Computed values

Within r²SCAN with HSE06 band edges, interstitial N in ScWN3 (space group P21/m) (in equilibrium with the phases into which the crystal would decompose) (remark: further charges may be stable) is found to have a formation energy with Fermi level at valence band top (charge -3) of 9.42 eV.
Interstitial Cu in hexagonal diamond Si (space group P63/mmc) (in the growth that favours it most) was studied in r²SCAN with HSE06 band edges, where its formation energy with Fermi level at valence band top (charge +1) equals 1.23 eV, its formation energy with Fermi level at valence band top (charge 0) equals 2.05 eV and its formation energy with Fermi level at valence band top (charge -1) equals 3.22 eV.
Interstitial H in TlGeS2 (space group Pnma) (in the growth that favours it most) was studied in r²SCAN+rVV10 with HSE06 band edges, where its formation energy with Fermi level at valence band top (charge +1) equals -0.25 eV and its formation energy with Fermi level at valence band top (charge -1) equals 2.85 eV.
F on O's site in Cs2SO4 (space group Pnma) (site 4c at 0.44 0.25 0.59, in the growth that favours it most) was studied in r²SCAN with HSE06 band edges, where its formation energy with Fermi level at valence band top (charge +1) equals -2.01 eV, its formation energy with Fermi level at valence band top (charge 0) equals 0.98 eV and its formation energy with Fermi level at valence band top (charge -1) equals 4.91 eV.